[r2SCAN+rVV10 shifted to the HSE06 gap] C8H12Cl2N4Zn [P-1, No. 2]: refractive index at 589 nm in a direction 35° from the a axis = 1.61, n (λ = 589 nm, E at 28° to b) = 1.81, n(589 nm) at 40° from c = 1.89
[r2SCAN shifted to the HSE06 gap] Dy2GeO5 [C2/c, No. 15]: index of refraction for b-polarized light (589 nm) = 1.83, refractive index n for 589 nm light polarised almost normal to the a–b plane = 1.85, refractive index at 589 nm in a direction 4° from the a axis = 1.86
[r2SCAN+U shifted to the HSE06 gap] AlCrO6Sc2 [R3, No. 146]: refractive index at 589 nm (E ⊥ c) = 2.05, refractive index for 589 nm light polarised parallel to the c-axis = 2.00
[r2SCAN+rVV10 shifted to the HSE06 gap] C10H16Cl2N4O8 [P-1, No. 2]: n (λ = 589 nm, E at 45° to b) = 1.56, n(589 nm) at 43° from c = 1.72, refractive index at 589 nm in a direction 45° from the a axis = 1.73